formula, symmetry, functional, net moment per formula unit [μB]
LiCu2FeO4, "C2/c, no. 15", r²SCAN, 0.00